First-principles data

## In₂Al₅GaTe₄S₄ in No. 8, biaxial ε∥ = +3.6%, (100) plane
r2SCAN+D3(BJ) results
volume: 28 Å³/atom

## Ba₂Ni(BO₃)₂ in No. 166
DFT-HSE06 results
calculated band gap: 5.2 eV

## PbZrO₄ in No. 109
DFT-r2SCAN results
switching barrier upper bound: 333 meV/atom
polar well depth upper bound: 292 meV/atom
ideal switching field upper bound: 88.7 MV/cm
non-polar reference's energy above the crystal: 292 meV/atom

## NaLiInGaS₄ in No. 1
DFT-r2SCAN results
calculated band gap: 1.0 eV